First-principles data

| formula | theory | remark | result |
|---|---|---|---|
| NiAl(110)/MgAl2O4(001) interface | r2SCAN+rVV10 with HSE06 band edges | - | n-type barrier height 3.52 eV |
| bcc Cr(100) on cubic LiBr(100) | r2SCAN+rVV10 with HSE06 band edges | this method failed a lab check: a barrier's change between two metals on one substrate | n-type barrier height 1.81 eV; p-type barrier height 4.32 eV |
| face-centered cubic Al(111) on orthorhombic RuGa2(010) | r2SCAN+rVV10 with HSE06 band edges | this method failed a lab check: a barrier's change between two metals on one substrate | n-type barrier height 0.374 eV; p-type barrier height 0.216 eV |
| Cr(110)/BaWO4(101) interface | r2SCAN+rVV10 with HSE06 band edges | - | n-type barrier height 1.02 eV |
| monolayer WSi2N4 on ZrTe2 | r2SCAN+rVV10 with HSE06 band edges | this method failed a lab check: a barrier's change between two contacts, against spectra | n-type barrier height 1.987 eV; p-type barrier height 0.707 eV |
| ScAs/Ga2AsP(001) contact | r2SCAN with HSE06 band edges | this method failed a lab check: a barrier's change between two contacts on one III–V crystal; this method failed a lab check: a barrier's change between two nitrides or other such compounds on Si or Ge | n-type barrier height 1.52 eV; p-type barrier height 0.29 eV |
| I4/mmm WSi2(110) on P63/mmc BN(0001) | r2SCAN+rVV10 with HSE06 band edges | this method failed a lab check: a barrier's change between two metals on one substrate | n-type barrier height 2.58 eV; p-type barrier height 2.94 eV |
| amorphous Mg0.9Nb0.1O1.15/Si3Ge interface | r2SCAN with hybrid band edges | a learned potential made the glass; this method failed its lab check | electron barrier from Si3Ge into Mg0.9Nb0.1O1.15 1.575 eV; hole barrier from Si3Ge into Mg0.9Nb0.1O1.15 3.265 eV |